Calculated properties

We ran PET-OMat-S (machine-learned potential) on Pt3Ge (space group P63/mmc) and found that its volume of the conventional unit cell (Z = 2) is 125.1 Å³.
We ran HSE06 on lanthanum gallium garnet (space group C2, no. 5) and found that its volume of the conventional unit cell is 564.4 Å³ and its number of formula units Z is 2.
We ran r2SCAN+rVV10 on NpGeTe (space group I4/mmm, no. 139) and found that its volume of the conventional unit cell is 304.3 Å³ and its number of formula units Z is 4.
We ran r2SCAN on Bi3Zn4K (space group No. 166) and found that its volume of the conventional unit cell (hexagonal axes) is 683.2 Å³ and its number of atoms in the cell is 24.
We ran PET-OMAD-S (machine-learned potential) on Mg$_{2}$CdWTe$_{6}$ (space group Fm$\bar{3}$m, no. 225) and found that its volume of the conventional unit cell is 1296 Å³ and its number of formula units Z is 4.
When Heusler Ni$_{2}$TiIn is calculated with revTPSS, the volume of the conventional unit cell (16 atoms) is 219.5 Å³.
When RhPt (space group P2/m, no. 10) is calculated with PBEsol, the volume of the conventional unit cell is 85.80 Å³ and the number of formula units Z is 3.
We ran r2SCAN on ZrAs (space group Fm-3m) and found that its volume of the conventional unit cell (Z = 4) is 162.7 Å³ and its volume per atom is 20.34 Å³.
When Ba2ThRuO6 (space group C2/m) is calculated with r2SCAN, the volume of the conventional unit cell is 310.8 Å³ and the number of formula units Z is 2.
We ran PBEsol on Cu$_{2}$ZnGeSTe$_{3}$ (space group Aem2, no. 39) and found that its volume of the conventional unit cell (32 atoms) is 781.1 Å³.
When FeSiAsTe (space group P1, no. 1) is calculated with r2SCAN, the volume of the conventional unit cell is 191.6 Å³, the number of formula units Z is 2 and the volume per atom is 23.95 Å³.
When BiGaO3 (space group Pcca) is calculated with r2SCAN+rVV10, the volume of the conventional unit cell is 273.8 Å³ and the number of atoms in the cell is 20.